Computed values

Formula, Space group, Theory, Result
Zr3AuZn2, #99, DFT-LDA, volume of the unit cell 107.4 Å³; number of formula units Z 1
NbVB3, #63, r²SCAN, volume of the unit cell (Z = 4) 183.4 Å³
HfRuSn, F-43m, optB88-vdW, volume of the unit cell (Z = 4) 254.5 Å³; volume per atom 21.21 Å³
Mg2Zn2STe3, Pm, GGA-PBEsol, volume of the unit cell 223.2 Å³; number of atoms in the cell 8
RbLiTeI6, P312, WC, volume of the unit cell 404.7 Å³; number of atoms in the cell 9; volume per atom 44.97 Å³
CrAl3O6, #146, GGA-PBE, volume of the unit cell (hexagonal axes) 271.8 Å³; number of formula units Z 3
InF4, #12, r²SCAN+rVV10, volume of the unit cell 312.4 Å³; number of formula units Z 4; volume per atom 15.62 Å³
GaAl2As3, P3m1, PET-OMAD-S (machine-learned potential), volume of the unit cell (12 atoms) 274.2 Å³; volume per atom 22.85 Å³